Computed values

CaSe$_{2}$O$_{5}$ (calcium diselenite) (Pbca, No. 61), Cl$_{O}$, 8c site (0.1, 0.52, 0.18); r2SCAN with HSE06 band edges; ZPL position for electron capture by a center of charge +1: 2.53 eV; relaxation energy E$_{rel}$ (electron capture, initial charge +1): 1.54 eV; average phonon energy for electron capture in charge state +1: 42 meV; lower limit on the Huang–Rhys factor for electron capture by a center of charge +1: 37.0; classical barrier height E$_{b}$ for radiationless electron capture at defect charge +1: 0.16 eV; luminescence peak if a centre of charge +1 captures an electron radiatively: 0.98 eV
Ag$_{2}$BeGeS$_{4}$ (I$\bar{4}$, No. 82), V$_{S}$; r2SCAN with HSE06 band edges; ZPL position for electron capture by a center of charge +2: 1.76 eV; relaxation energy E$_{rel}$ (electron capture, initial charge +2): 0.67 eV; average phonon energy for electron capture in charge state +2: 31 meV; lower limit on the Huang–Rhys factor for electron capture by a center of charge +2: 21.5; classical barrier height E$_{b}$ for radiationless electron capture at defect charge +2: 0.44 eV; luminescence peak if a centre of charge +2 captures an electron radiatively: 1.09 eV
Cd$_{2}$GeSiP$_{4}$ (I$\bar{4}$, No. 82), Sm$_{Cd}$, 2c site (0, 0.5, 0.25); r2SCAN with HSE06 band edges; ZPL position for hole capture by a center of charge 0: 1.72 eV; relaxation energy for hole capture in charge state 0: 0.15 eV; ⟨ħω⟩ (h⁺ capture, initial q = 0): 25 meV; ΔE$_{b}$ (classical, nonradiative hole capture, q = 0): 4.09 eV; photoluminescence peak energy for radiative recombination of a valence-band hole with the defect in charge state 0: 1.57 eV; spectral width of the emission at T = 300 K (h⁺ capture, initial q = 0): 0.22 eV
Cu$_{2}$Al$_{2}$TeSe$_{3}$ (C2, No. 5), F$_{Se}$, 4c site (0.25, 0.26, 0.75); r2SCAN with HSE06 band edges; ZPL position for hole capture by a center of charge -1: 1.38 eV; relaxation energy for hole capture in charge state -1: 0.30 eV; ⟨ħω⟩ (h⁺ capture, initial q = -1): 24 meV; lower-bound estimate of the Huang–Rhys parameter S for hole trapping in charge state -1: 12.7; ΔE$_{b}$ (classical, nonradiative hole capture, q = -1): 0.97 eV; photoluminescence peak energy for radiative recombination of a valence-band hole with the defect in charge state -1: 1.08 eV
SrSiN2 (P21/c), interstitial Si; r2SCAN with HSE06 band edges (remark: further charges may be stable); ZPL position for electron capture by a center of charge +2: 2.13 eV; relaxation energy E$_{rel}$ (electron capture, initial charge +2): 1.59 eV; average phonon energy for electron capture in charge state +2: 33 meV; lower limit on the Huang–Rhys factor for electron capture by a center of charge +2: 48.4; classical barrier height E$_{b}$ for radiationless electron capture at defect charge +2: 0.05 eV
ordered Sb$_{2}$Se$_{0.75}$S$_{2.25}$ (P$\bar{1}$, No. 2), Sn$_{Sb}$, 2i site at (0.14, 0.82, 0.53); r2SCAN+rVV10 with HSE06 band edges; ZPL position for electron capture by a center of charge 0: 1.21 eV; relaxation energy E$_{rel}$ (electron capture, initial charge 0): 0.41 eV; average phonon energy for electron capture in charge state 0: 27 meV; lower limit on the Huang–Rhys factor for electron capture by a center of charge 0: 15.2; classical barrier height E$_{b}$ for radiationless electron capture at defect charge 0: 0.39 eV; luminescence peak if a centre of charge 0 captures an electron radiatively: 0.80 eV
orthorhombic dicalcium silicide (Pnma, No. 62), N$_{Si}$; r2SCAN with HSE06 band edges; ZPL position for electron capture by a center of charge +1: 0.53 eV; classical barrier height E$_{b}$ for radiationless electron capture at defect charge +1: 0.04 eV
half-Heusler HfCoSb (F$\bar{4}$3m, No. 216), N$_{Sb}$; r2SCAN with HSE06 band edges (remark: further charges may be stable); ZPL position for hole capture by a center of charge -2: 0.85 eV; relaxation energy for hole capture in charge state -2: 0.19 eV; ⟨ħω⟩ (h⁺ capture, initial q = -2): 24 meV; lower-bound estimate of the Huang–Rhys parameter S for hole trapping in charge state -2: 7.6; ΔE$_{b}$ (classical, nonradiative hole capture, q = -2): 0.60 eV; photoluminescence peak energy for radiative recombination of a valence-band hole with the defect in charge state -2: 0.66 eV
CsTaB2O6 (Pmn21), Be on B's site; r2SCAN with HSE06 band edges (remark: further charges may be stable); ZPL position for electron capture by a center of charge 0: 3.52 eV; relaxation energy E$_{rel}$ (electron capture, initial charge 0): 1.59 eV; average phonon energy for electron capture in charge state 0: 65 meV; classical barrier height E$_{b}$ for radiationless electron capture at defect charge 0: 0.59 eV; luminescence peak if a centre of charge 0 captures an electron radiatively: 1.93 eV; photoluminescence linewidth at 300 K for recombination of a conduction-band electron with the defect in charge state 0: 0.82 eV
β-Ga2O3 (C2/m), Ga vacancy, site 4i at 0.09 0 0.29; r2SCAN with HSE06 band edges (remark: further charges may be stable); ZPL position for electron capture by a center of charge -2: 2.16 eV; average phonon energy for electron capture in charge state -2: 59 meV
Li$_{2}$B$_{6}$O$_{9}$F$_{2}$ (Cc, No. 9), F$_{i}$; r2SCAN with HSE06 band edges; ZPL position for electron capture by a center of charge 0: 6.04 eV; relaxation energy E$_{rel}$ (electron capture, initial charge 0): 1.90 eV; average phonon energy for electron capture in charge state 0: 110 meV; lower limit on the Huang–Rhys factor for electron capture by a center of charge 0: 17.3; classical barrier height E$_{b}$ for radiationless electron capture at defect charge 0: 2.26 eV; luminescence peak if a centre of charge 0 captures an electron radiatively: 4.14 eV
Al$_{2}$Si$_{2}$O$_{7}$ (C2/c, No. 15), V$_{Al}$; r2SCAN with HSE06 band edges; ZPL position for electron capture by a center of charge -2: 3.63 eV; relaxation energy E$_{rel}$ (electron capture, initial charge -2): 1.57 eV; average phonon energy for electron capture in charge state -2: 86 meV; lower limit on the Huang–Rhys factor for electron capture by a center of charge -2: 18.2; classical barrier height E$_{b}$ for radiationless electron capture at defect charge -2: 0.68 eV; luminescence peak if a centre of charge -2 captures an electron radiatively: 2.06 eV